With Stillinger-Weber (force field), we obtain for zinc sulphide (space group P63mc, #186) a unit-cell volume (28 atoms) of 553.1 Å³.